Simulation summary

According to r2SCAN+U, Na₃NiSiO₄(CO₃) (space group P2₁/m) has a volume magnetization μ0M of 0.080 T.
At the r2SCAN meta-GGA level, Ce₃AlTiS₇ (space group P6₃) shows a volume magnetization μ0M of 0.21 T.
According to r2SCAN meta-GGA, Sr₂Co₁₂P₇ (space group P6̄) has a volume magnetization μ0M of 0.36 T and a spin polarization at EF of 25 %.
According to r2SCAN meta-GGA, MnFe₃Co₄ (space group Im3̄m) has a volume magnetization μ0M of 2.39 T and a spin polarization at EF of 63 %.
According to r2SCAN+U, NiO (space group Fm-3m) has a volume magnetization μ0M of 0.00 T and an energy gain of the FM state over the most stable alternative spin configuration of -109.6 meV per magnetic atom.
According to r2SCAN meta-GGA, TiNbVW (space group F4̄3m) has a volume magnetization μ0M of 0.45 T and a spin polarization at EF of -28 %.
At the r2SCAN+U+rVV10 level, Fe₅(TeO₃)₆Cl₂ (space group P1) shows a volume magnetization μ0M of 0.38 T.
According to r2SCAN meta-GGA, RhPt₂Cu (space group R3̄m) has a volume magnetization μ0M of 0.19 T and a spin polarization at EF of -8 %.
At the r2SCAN meta-GGA level, La2Ni3RuSb4 (space group P-4m2) shows a volume magnetization μ0M of 0.059 T and a spin polarization at EF of 6 %.
According to r2SCAN meta-GGA, CePt₃B (space group P4mm) has a volume magnetization μ0M of 0.13 T and a spin polarization at EF of 65 %.
At the r2SCAN meta-GGA level, TlCeF₆ (space group Fm3̄m) shows a volume magnetization μ0M of 0.064 T.
At the r2SCAN+rVV10 level, CuPuBr₆ (space group C2/m) shows a volume magnetization μ0M of 0.14 T.
According to r2SCAN+rVV10, Eu(OH)Br·2H₂O (space group P4/nmm) has a volume magnetization μ0M of 0.76 T.
At the r2SCAN meta-GGA level, Sc₆Ir₇Al₁₆ (space group Fm3̄m) shows a volume magnetization μ0M of 0.023 T and a spin polarization at EF of 37 %.
At the r2SCAN meta-GGA level, Sc₇Mg₂ (space group P3̄1m) shows a volume magnetization μ0M of 0.17 T and a spin polarization at EF of -45 %.
According to r2SCAN meta-GGA, Co₂Ni₄Pd₃ (space group C2/m) has a volume magnetization μ0M of 0.85 T and a spin polarization at EF of -73 %.
According to r2SCAN+U, CsScPuBr₆ (space group P312) has a volume magnetization μ0M of 0.18 T.
According to r2SCAN+U, La₂Ti₃VO₁₀ (space group C222) has a volume magnetization μ0M of 0.18 T and a spin polarization at EF of 87 %.
At the r2SCAN meta-GGA level, GdRh₅ (space group P6/mmm) shows a volume magnetization μ0M of 0.80 T and a spin polarization at EF of 5 %.
At the r2SCAN meta-GGA level, CaPdNpO₆ (space group P3̄1c) shows a volume magnetization μ0M of 0.094 T.
According to r2SCAN+U, In₃CrF₆ (space group R3̄) has a volume magnetization μ0M of 0.21 T.
According to r2SCAN meta-GGA, LaSc₂Co₉ (space group R3̄m) has a volume magnetization μ0M of 0.82 T and a spin polarization at EF of -60 %.
At the r2SCAN meta-GGA level, YMnAl₄ (space group Pmma) shows a volume magnetization μ0M of 0.19 T and a spin polarization at EF of -68 %.
According to r2SCAN meta-GGA, Ba₃InAl₂O₈ (space group C2/m) has a volume magnetization μ0M of 0.055 T.
According to r2SCAN meta-GGA, GdAsO₃ (space group P2₁/c) has a volume magnetization μ0M of 1.26 T.
At the r2SCAN meta-GGA level, NiIrVS₄ (space group Imma) shows a volume magnetization μ0M of 0.034 T and a spin polarization at EF of 28 %.
According to r2SCAN+U, CuNiPtO₄ (space group Imma) has a volume magnetization μ0M of 0.15 T and a spin polarization at EF of 100 %.
At the r2SCAN+rVV10 level, ScP₂Se₆ (space group R3) shows a volume magnetization μ0M of 0.050 T and a spin polarization at EF of -79 %.
According to r2SCAN+rVV10, K₂CdUTe₄ (space group P2/m) has a volume magnetization μ0M of 0.084 T and a spin polarization at EF of 100 %.
At the r2SCAN+U level, Cr₂P₅O₁₅ (space group P2/c) shows a volume magnetization μ0M of 0.30 T.
At the r2SCAN+U level, Sr₂PuRuO₆ (space group P2₁/c) shows a volume magnetization μ0M of 0.17 T.
At the r2SCAN meta-GGA level, ScHf₂TaCo₈ (space group R3m) shows a volume magnetization μ0M of 0.61 T and a spin polarization at EF of 3 %.